Crystal & Space group & System & Theory & Density of states within about 0.4 eV of the Fermi level [states/eV per atom] \\
\hline
Mg3RhPd2Ga3 & P-62m & point defect Sn_Mg, 1 out of 9 & DFT (LDA) & 0.388 \\